Computed values

CuCoZrS4 (copper cobalt zirconium sulfide) (No. 74); r2SCAN + spin-orbit coupling (remark: The undoped crystal's own electrons and holes change the coefficient by 10 μV/K or more up to 10¹⁸ per cm³ at 300 K, up to 10²⁰ at 600 K and up to 10²⁰ at 900 K, and the second set's often at heavier doping and lower temperature too. Those values, of which some even have their sign reversed, hang on the gap, and on giving electrons and holes the same relaxation time. r2SCAN usually makes a gap too narrow); undoped carriers of each sign (300 K) 1.8e+17 per cm³; undoped carriers of each sign (600 K) 1.2e+19 per cm³; undoped carriers of each sign (900 K) 6.9e+19 per cm³